Calculated properties

Calculations on SrLaOs2N4 (I4/mmm) with DFT (r2SCAN) yield a magnetic moment of 0.00 μB per formula unit.